We ran r2SCAN+U on V₂PuCaO₈ [I4̄m2] and found that its computed band gap is 2.09 eV.
We ran rVV10 on HgP2 [P63/mmc] (at 8 GPa) and found that its lattice constant a is 3.248 Å, its lattice constant c is 12.83 Å, its density is 7.440 g/cm³, its mean distance to the nearest neighbour is 2.562 Å, its shortest distance from P to its first shell of neighbours is 2.244 Å and its longest distance from P to its first shell of neighbours is 2.244 Å.